* wurtzite cadmium sulfide: PET-OMat (a learned potential that was trained on PBE), at its own relaxed structure and not DFT's conventional cell volume 104.7 Å³, number of atoms in the cell 4, volume per atom 26.18 Å³
* iridium ditelluride (No. 12): DFT (PBE) conventional cell volume 443.7 Å³, number of formula units Z 6
* KTl2F3 (No. 71): r2SCAN meta-GGA conventional cell volume 247.3 Å³, number of formula units Z 2, volume per atom 20.61 Å³
* ScIn5N6 (P3m1): PET-MAD-S 1.6 (machine-learned potential) conventional cell volume (Z = 1) 184.5 Å³
* SrCa2Cd2S5 (No. 160): r2SCAN+rVV10 conventional cell volume (hexagonal axes) 673.2 Å³, number of formula units Z 3, volume per atom 22.44 Å³
* ScLu2TaO7 (No. 63): DFT (PBEsol) conventional cell volume 535.5 Å³, number of formula units Z 4, volume per atom 12.17 Å³
* FeBF5 (P4/n): PBE+U conventional cell volume 174.0 Å³, number of formula units Z 2, volume per atom 12.43 Å³
* MgCd3PdPtCu6 (No. 160): DFT (PBEsol) conventional cell volume (hexagonal axes) 531.8 Å³, number of formula units Z 3
* TiHf2S5Se (No. 8): HSE06+D3 conventional cell volume 398.4 Å³, number of formula units Z 2, volume per atom 22.13 Å³
* ZrVSn (P4/nmm): PET-OMAD-S (machine-learned potential) conventional cell volume (6 atoms) 114.1 Å³, volume per atom 19.01 Å³
* C16H6Cl2N4 (P21/c): rVV10 conventional cell volume 622.4 Å³, number of formula units Z 2
* LiBSe2 (R3m): PBE+D3(BJ) conventional cell volume (hexagonal axes) 211.5 Å³, number of formula units Z 3, volume per atom 17.62 Å³
* CsKCuBrCl6 (No. 119): DFT (PBEsol) conventional cell volume (20 atoms) 568.5 Å³
* Ni2In-type MnNiGa: r2SCAN meta-GGA conventional cell volume (6 atoms) 77.82 Å³
* La3YO8 (No. 8): HSE06 hybrid DFT conventional cell volume 354.0 Å³, number of atoms in the cell 24, volume per atom 14.75 Å³
* Tc5ZnGa3Si6 (Cc): r2SCAN meta-GGA conventional cell volume (Z = 4) 797.4 Å³
* Cu2AgSn6 (No. 12): SevenNet-l3i5 (machine-learned potential) conventional cell volume 418.4 Å³, number of atoms in the cell 18
* MgVPO2F8 (No. 8): rVV10 conventional cell volume (Z = 2) 357.4 Å³
* PdIn2 (Fm-3m): r2SCAN meta-GGA conventional cell volume 262.9 Å³, number of formula units Z 4
* ScRu2 (Fd-3m): DFT (PBEsol) conventional cell volume 380.5 Å³, number of formula units Z 8, volume per atom 15.86 Å³
* GdMoO4Cl (No. 12): DFT (PBE) conventional cell volume 511.8 Å³, number of atoms in the cell 28, volume per atom 18.28 Å³
* Bi2OTe2 (C2/m): rVV10 conventional cell volume 605.5 Å³, number of atoms in the cell 20
* ZrTiO4 (I41/amd): BLYP conventional cell volume 310.4 Å³, number of atoms in the cell 24
* Ni3SiO5 (No. 62): r2SCAN+U conventional cell volume (Z = 4) 373.0 Å³
* Cd3Sc3As3SeS2 (No. 8): mBEEF conventional cell volume 671.4 Å³, number of formula units Z 2, volume per atom 27.97 Å³
* Ru2Cu (No. 139): MACE-MPA-0 (machine-learned potential) conventional cell volume 80.07 Å³, number of atoms in the cell 6
* La5Cu (P4/mmm): BEEF-vdW conventional cell volume (Z = 1) 199.2 Å³
* Ca3AgIn2 (No. 123): r2SCAN meta-GGA conventional cell volume 163.3 Å³, number of formula units Z 1
* TaRe3 (No. 129): r2SCAN meta-GGA conventional cell volume (8 atoms) 124.0 Å³
* phenacite-type germanium nitride: DFT (PBE) conventional cell volume (14 atoms) 177.7 Å³
* InGa2AlO6 (No. 146): SevenNet-0 (machine-learned potential) conventional cell volume (hexagonal axes) 314.8 Å³, number of formula units Z 3
* AgCu2F8 (I222): r2SCAN meta-GGA conventional cell volume (Z = 2) 285.1 Å³